First-principles data

YNbCo (space group No. 62) was studied in r²SCAN, where its density ρ equals 6.97 g cm⁻³, its E_compound − E_competing phases equals 65 meV per atom, its cohesive energy E_c equals 5.11 eV atom⁻¹ and its DOS at E_F equals 0.86 per eV per atom.

Neutral cobalt on the scandium site (Co_Sc) in ScCoCuIn (space group No. 216) (calculated in a cell of 32 atoms) was studied in PBEsol (remark: doubtful: the cells may be in different spin or electronic states, so their differences needn't come from the stated change), where its spin polarisation in the vicinity of the Fermi level equals -12.86 %, its total spin moment m_s of the cell equals 2.917 Bohr magnetons and its largest on-site spin moment equals 1.579 Bohr magnetons.

Lu₃Y₁₃O₂₄ (space group No. 5) was studied in r²SCAN, where its first-order pressure coefficient of the electronic gap equals 20.4 meV/GPa, its computed V(dE_g/dV) equals -3.10 eV, its computed change in the smallest direct energy gap per unit volumetric strain equals -3.20 eV and its bulk modulus of elasticity equals 152 GPa.

Au₂HgSiSTe₃ (space group No. 8) was studied in PBEsol, where its volume per atom equals 27.5 Å³ per atom.

Se vacancy in AsSe2 (space group C2) (site 4c at 0.03 0.28 0.93) was studied in HSE06 (remark: further charges may be stable; From another starting structure this defect rearranged the whole cell, so a lower form exists, its energies are upper limits, and its levels may be wrong), where its trap level E_t − E_v (0/2+) equals 0.23 eV, its trap depth E_c − E_t (0/2+) equals 1.54 eV, its trap level E_t − E_v (2-/0) equals 1.44 eV and its trap depth E_c − E_t (2-/0) equals 0.33 eV.

Within PBEsol, Sc₄RhCu₂Al (space group No. 166) is found to have a density of states N(E) averaged over approximately E_F ± 0.2 eV of 0.627 states/eV per atom.

Within r²SCAN, BaSnF6 (space group Cmme) is found to have an E_f of -3.29 eV atom⁻¹.

La₂OS₂ (space group No. 62) was studied in r²SCAN, where its frequency of the strongest IR mode equals 187 cm^-1, its intensity of the strongest infrared line equals 920 km/mol, its infrared intensity sum equals 3704 km/mol and its ω_LO,max equals 475 cm^-1.

ordered In₀.₅Al₀.₅O (space group No. 166) was studied in HSE06+SOC, where its conductivity-to-relaxation-time ratio (undoped, a direction, 300 K) equals 0.014 ×10¹⁸ per Ω m s, its conductivity-to-relaxation-time ratio (undoped, a direction, 600 K) equals 1.1 ×10¹⁸ per Ω m s, its conductivity-to-relaxation-time ratio (undoped, a direction, 900 K) equals 5.9 ×10¹⁸ per Ω m s, its intrinsic electrical conductivity in the c direction divided by the relaxation time at 300 K equals 0.00028 ×10¹⁸ per Ω m s, its intrinsic electrical conductivity in the c direction divided by the relaxation time at 600 K equals 0.030 ×10¹⁸ per Ω m s and its intrinsic electrical conductivity in the c direction divided by the relaxation time at 900 K equals 0.16 ×10¹⁸ per Ω m s.

Cu₁₂Mo₃O₁₆(SO₄)₅ (space group No. 6) was studied in r²SCAN, where its n-type DOS effective mass equals 3.3 mₑ, its CB effective density of states at 300 K equals 1.5e+20 per cm³, its separation between the lowest conduction band and the next one of the same spin equals 0.49 eV, its absolute energy difference between the majority- and minority-spin conduction band edges equals 0.61 eV, its hole mass equals 3.7 mₑ and its valence-band density-of-states effective mass equals 4.4 mₑ.

Within r²SCAN+SOC, electrons as charge carriers in Al₄C₂SeS (space group No. 82) is found to have a maximum PF/τ at 300 K with a Seebeck coefficient of at least 100 μV/K in magnitude of 2.5 ×10¹⁰ W/(m K² s), a maximum PF/τ at 600 K with a Seebeck coefficient of at least 100 μV/K in magnitude of 11 ×10¹⁰ W/(m K² s) and a maximum PF/τ at 900 K with a Seebeck coefficient of at least 100 μV/K in magnitude of 23 ×10¹⁰ W/(m K² s).

Within r²SCAN+U, BaFeIrO₆ (space group No. 149) is found to have a Fe-projected spin moment magnitude from a calculation with spin-orbit coupling of 3.82 Bohr magnetons and an Ir-projected spin moment magnitude from a calculation with spin-orbit coupling of 0.60 Bohr magnetons.

Within r²SCAN+rVV10, C26H32N2NiO2S4 (space group P-1) is found to have an n-type DOS effective mass of 12 mₑ, a CB effective density of states at 300 K of 1e+21 per cm³, an energy separation to the next conduction band of 0.16 eV, a valence-band density-of-states effective mass of 15 mₑ, a hole effective density of states (Nv) at 300 K of 1.5e+21 per cm³ and a valence-band separation E_v1 − E_v2 of 0.13 eV.

Within r²SCAN, a palladium-on-germanium substitution (Pd_Ge) in Zr₂TiGeO₈ (space group No. 3) (substitution level 1/4) is found to have a substitution energy E_sub of 4.74 eV.

a (100)-oriented CoB surface (space group No. 62) (terminated by Co over B) was studied in r²SCAN, where its electron work function equals 4.28 eV.

Within r²SCAN, AgAuO₂ (space group No. 98) is found to have a wavelength of the dip in reflectivity of 570 nm and a reflectance at the dip of 17 %.

Within r²SCAN, Ti3VC2N2 (space group R-3m) is found to have an E_f of -1.31 eV atom⁻¹.

Within r²SCAN, CdGeO₃ (space group No. 15) is found to have a ⟨q_Bader⟩(Cd) of 1.38 e, a ⟨q_Bader⟩(Ge) of 2.45 e and a ⟨q_Bader⟩(O) of -1.28 e.

Within r²SCAN+U, Cs₄Na₂Cu₅AlF₂₄ (space group No. 2) is found to have a volume per atom of 15.1 Å³ per atom.

BaSnV₂O₈ (space group No. 12) was studied in r²SCAN, where its E_hull equals 0.0 meV per atom, its cohesive energy E_c equals 5.72 eV atom⁻¹, its density ρ equals 4.24 g cm⁻³ and its formation energy per atom including spin-orbit coupling equals -2.605 eV atom⁻¹.

Sr₄CdHgAs₄ (space group No. 8) was studied in PBEsol, where its computed E_gap equals 0.27 eV.

Within PET-OMat-S (machine-learned potential), MgZrFe₄ (space group No. 216) is found to have a lowest zone-center optical phonon frequency (negative if imaginary) of 177.8 cm^-1.

amorphous Si₀.₆₁K₀.₃Na₀.₀₉O₁.₄₂ was studied in r²SCAN+rVV10 (remark: a learned potential made the glass; this method failed its lab check; its conductivities tend to be low), where its thermal conductivity at 600 K from Allen-Feldman theory equals 0.691 W m⁻¹ K⁻¹.

Within r²SCAN+rVV10, SnH₂F₄ (space group No. 9) is found to have a closest H–F contact distance of 1.03 Å and a closest Sn–F contact distance of 2.08 Å.